Simulation summary

Formula	Symmetry	Theory	Remark	Result
BaSrRu2O6	I-42m	PBEsol	another spin order may be lower	magnetic moment 3.15 μB/formula unit
CuMg2Ni	P4/mmm	r²SCAN	-	total spin moment 0.00 μB/formula unit
GdO3Y	P3m1	r²SCAN	-	total spin moment 0.00 μB/formula unit
Cs3NaCd2F9	P-3m1	r²SCAN	-	net moment 1.00 μB/formula unit
ScPtH	P4/mmm	PBEsol	-	net moment per formula unit 0.00 μB
AlClF4	P21/c	r²SCAN	-	total spin moment per formula unit 0.00 μB
F9MnRbZn3	P-6c2	PBE+U	another spin order may be lower	magnetic moment 5.00 μB/formula unit
L12 Ni3Pt	Pm-3m	r²SCAN	-	magnetic moment 2.72 μB/formula unit
PdV	Pm-3m	PBEsol	another spin order may be lower	magnetic moment 2.14 μB per formula unit
CsTe2Y3Zn4	P63/mmc	r²SCAN	-	magnetic moment per formula unit 0.00 μB
MgMo3Sc2	P63/mmc	PBE	-	magnetic moment per formula unit 0.00 μB
Au6CdMn	C2/m	WC	another spin order may be lower	magnetic moment per formula unit 4.19 μB